As2 S3 (Pnma, no. 62); HSE06+D3; volume of the unit cell: 406.6 Å³; number of atoms in the cell: 20; volume per atom: 20.33 Å³
N7 Nb1 Ti6 (R-3m, no. 166); PET-OMat-S (machine-learned potential); unit cell volume (hexagonal axes, 42 atoms): 412.3 Å³
O3 Sb1 Ti1 (P4mm, no. 99); PET-OMat-S (machine-learned potential); volume of the conventional unit cell (5 atoms): 67.63 Å³; volume per atom: 13.53 Å³
Ba2 Bi1 F2 Sb1 Zn2 (P4mm, no. 99); PET-MAD-S 1.6 (machine-learned potential); conventional cell volume (Z = 1): 196.8 Å³